## NiAs-type SnCu
SevenNet-0 (machine-learned potential) results
unit cell volume: 77.47 Å³
number of formula units Z: 2
volume per atom: 19.37 Å³